First-principles data

WC run on Mg4PbSiO8 (space group P3m1, no. 156) finished: hole effective mass m_h* harmonically averaged over directions = 3.522 m₀
DFT (r2SCAN) run on Sr4BaTe5 (space group I4/mmm, no. 139) finished: hole effective mass m_h* harmonically averaged over directions = 0.395 m₀
DFT (r2SCAN) run on NaIrS2 (space group R3m) finished: hole effective mass m_h* harmonically averaged over directions = 1.005 m₀
DFT (PBEsol) run on Ag2HSeI (space group P2_1/m, no. 11) finished: hole effective mass m_h* harmonically averaged over directions = 0.291 m₀, G_H = 7.92 GPa, Young's modulus (Voigt–Reuss–Hill average) = 20.84 GPa, VRH Poisson's ratio = 0.316, v_L (polycrystal) = 2.216 km s⁻¹
hybrid DFT (HSE06) run on K2Ag2ThS4 (space group C2/m, no. 12) (remark: doubtful) finished: hole effective mass m_h* harmonically averaged over directions = 0.848 m₀
vdW-DF3-opt2 run on Cs2RbNbSe3Te (space group Cm, no. 8) finished: hole effective mass m_h* harmonically averaged over directions = 1.871 m₀, alloy formation enthalpy from the R3m parent compounds Rb3NbSe3Te and Cs3NbSe3Te = 2.445 meV atom⁻¹
DFT (r2SCAN) run on K2PbZnF6 (space group Fm-3m, no. 225) finished: hole effective mass m_h* harmonically averaged over directions = 0.857 m₀
DFT (r2SCAN) run on CsK2F3 (space group P-3m1, no. 164) (remark: doubtful) finished: hole effective mass m_h* harmonically averaged over directions = 4.025 m₀